Calculated properties

InGa3PSb3 [#25] by vdW-DF3-opt1 => unit cell volume 222.8 Å³, number of atoms in the cell 8
LaFeCuC [#129] by r²SCAN => unit cell volume (8 atoms) 121.6 Å³
Be3Cd3S5Se [P3m1] by PET-OMAD-S (machine-learned potential) => unit cell volume (Z = 1) 236.1 Å³
CsAgC2 [#131] by r²SCAN => unit cell volume 242.2 Å³, number of formula units Z 2
Ni3Zn3GaAs [Amm2] by GGA-PBEsol => unit cell volume 202.4 Å³, number of atoms in the cell 16
Cu2O(SeO4) [#15] by r²SCAN+U+rVV10 => unit cell volume (Z = 4) 365.8 Å³
galena (PbS) by r²SCAN+rVV10 => unit cell volume (8 atoms) 209.9 Å³
PdIn3 [#63] by r²SCAN => unit cell volume (Z = 4) 347.0 Å³, volume per atom 21.69 Å³
Zr2TiS6 [#12] by rev-vdW-DF2 => unit cell volume (Z = 2) 382.2 Å³
MgZn4O5 [#71] by GGA-PBEsol => unit cell volume 192.7 Å³, number of formula units Z 2
In4PAs3 [#25] by GGA-PBEsol => unit cell volume 220.2 Å³, number of atoms in the cell 8
YSc2AlN4 [P2/m] by LDA => unit cell volume 89.23 Å³, number of formula units Z 1
Si3C2Ge [#119] by PET-OMAD-S (machine-learned potential) => unit cell volume 158.3 Å³, number of formula units Z 2, volume per atom 13.20 Å³
AlI3 [#14] by GGA-PBE => unit cell volume (16 atoms) 876.3 Å³
Al6TeO12 [#148] by r²SCAN => unit cell volume (hexagonal axes) 515.6 Å³, number of formula units Z 3, volume per atom 9.046 Å³
fluorite-type PtAl2 [Fm-3m] by PET-OMAD-S (machine-learned potential) => unit cell volume 204.9 Å³, number of formula units Z 4
La8Te3S9 [#5] by PET-OMat-S+D3(BJ) (machine-learned potential) => unit cell volume 1285 Å³, number of formula units Z 2
Sn2P2Se6 [#14] by r²SCAN+D4 => unit cell volume (Z = 2) 528.2 Å³
TiCo6Ge6 [#191] by SevenNet-l3i5 (machine-learned potential) => unit cell volume 169.0 Å³, number of formula units Z 1
ZnCrF4 [#14] by r²SCAN+U => unit cell volume 882.0 Å³, number of atoms in the cell 72, volume per atom 12.25 Å³
BeNiF6 [#2] by r²SCAN => unit cell volume (Z = 2) 175.0 Å³
CsHgTlCl6 [#149] by HSE => unit cell volume 321.2 Å³, number of atoms in the cell 9
Pb7GaSn [#149] by LAK => unit cell volume 297.7 Å³, number of formula units Z 1
Ca4GeAs [#123] by GGA-PBEsol => unit cell volume 172.2 Å³, number of formula units Z 1